Task: estimate the PET-OMAD-S (machine-learned potential) result for Si3C5 (P-43m).
Answer: cell volume V (Z = 1) 73.00 Å³

Task: estimate the DFT (PBEsol) result for rocksalt SrSe.
Answer: volume of the conventional unit cell 238.8 Å³ and number of atoms in the cell 8